Computed values

## PtAl7 (P2/m, no. 10)
optB88-vdW results
cell volume V: 127.8 Å³
number of formula units Z: 1